DFT-r2SCAN run on Ag2HfAs2O6 in C2/m finished: calculated smallest valence-to-conduction band separation at the same k-point = 3.07 eV, calculated E_gap with SO coupling = 2.27 eV
DFT-HSE06 run on NbTiCrO6 in P42nm, No. 102 finished: calculated smallest valence-to-conduction band separation at the same k-point = 3.43 eV
DFT-HSE06 run on C12HNF10 in C2 finished: calculated smallest valence-to-conduction band separation at the same k-point = 3.92 eV, calculated E_gap with SO coupling = 3.85 eV
DFT-HSE06 run on RbHg2F in Cmcm finished: calculated smallest valence-to-conduction band separation at the same k-point = 1.31 eV, calculated E_gap with SO coupling = 0.39 eV, calculated minimum direct band gap with spin-orbit coupling = 1.24 eV
DFT-HSE06 run on alumotantite (TaAlO4) finished: calculated smallest valence-to-conduction band separation at the same k-point = 5.05 eV
DFT-r2SCAN run on HfY3SrN5 in P21/m, No. 11 finished: calculated smallest valence-to-conduction band separation at the same k-point = 0.55 eV
DFT-HSE06 run on Ba2MgIn2As4 in C2/m finished: calculated smallest valence-to-conduction band separation at the same k-point = 1.17 eV, calculated E_gap with SO coupling = 0.63 eV
DFT-r2SCAN run on Cr2MgO7 in P21, No. 4 finished: calculated smallest valence-to-conduction band separation at the same k-point = 2.53 eV
r2SCAN+rVV10 run on C30H18N4 in P-1, No. 2 finished: calculated smallest valence-to-conduction band separation at the same k-point = 0.74 eV
DFT-HSE06 run on MnTl3Br5 in I4/mcm, No. 140 finished: calculated smallest valence-to-conduction band separation at the same k-point = 3.57 eV, calculated E_gap with SO coupling = 3.23 eV
DFT-HSE06 run on PuY2Na3O6 in C2/m, No. 12 finished: calculated smallest valence-to-conduction band separation at the same k-point = 2.95 eV
DFT-HSE06 run on MgBa2AsP in Cmc21, No. 36 finished: calculated smallest valence-to-conduction band separation at the same k-point = 1.82 eV
DFT-r2SCAN run on CoSbSe in P213, No. 198 finished: calculated smallest valence-to-conduction band separation at the same k-point = 0.86 eV, calculated E_gap with SO coupling = 0.67 eV
DFT-r2SCAN run on monoclinic NbAlO4 finished: calculated smallest valence-to-conduction band separation at the same k-point = 4.27 eV
DFT-HSE06 run on TlCu2InS4 in I-4 finished: calculated smallest valence-to-conduction band separation at the same k-point = 0.48 eV, calculated E_gap with SO coupling = 0.48 eV, calculated minimum direct band gap with spin-orbit coupling = 0.48 eV
DFT-r2SCAN run on Ti2CrSr3O9 in P-3m1, No. 164 finished: calculated smallest valence-to-conduction band separation at the same k-point = 0.30 eV
DFT-HSE06 run on C8H7NO2S in P21/c, No. 14 finished: calculated smallest valence-to-conduction band separation at the same k-point = 4.42 eV, calculated E_gap with SO coupling = 4.42 eV
DFT-HSE06 run on C15H11ClO in P-1, No. 2 finished: calculated smallest valence-to-conduction band separation at the same k-point = 3.01 eV, calculated E_gap with SO coupling = 3.01 eV
GW (G₀W₀@r2SCAN) run on chalcopyrite MgSiP2 finished: calculated smallest valence-to-conduction band separation at the same k-point = 2.34 eV, spectral weight of the quasiparticle peak at the VBM = 0.76, spectral weight of the quasiparticle peak at the CBM = 0.80 [expt.: band gap = 2.03 eV (chalcopyrite, 298 K, pseudodirect, E perpendicular to c, photoconductivity)]
DFT-HSE06 run on HgTlLi2F8 in I-4m2, No. 119 finished: calculated smallest valence-to-conduction band separation at the same k-point = 1.87 eV, calculated E_gap with SO coupling = 1.86 eV
HSEsol run on Mo4Sr7O19 in C2/m, No. 12 finished: calculated smallest valence-to-conduction band separation at the same k-point = 3.58 eV, calculated density = 5.67 g/cm^3, E_hull (compound itself excluded from the hull) = 7 meV per atom
DFT-HSE06 run on SnNpNa2O6 in P21/c, No. 14 finished: calculated smallest valence-to-conduction band separation at the same k-point = 3.49 eV
DFT-HSE06 run on Cs2TlAsF6 in Fm-3m finished: calculated smallest valence-to-conduction band separation at the same k-point = 3.48 eV, calculated E_gap with SO coupling = 2.90 eV, calculated minimum direct band gap with spin-orbit coupling = 2.90 eV
DFT-HSE06 run on Co2Sr2O5 in C2, No. 5 finished: calculated smallest valence-to-conduction band separation at the same k-point = 3.58 eV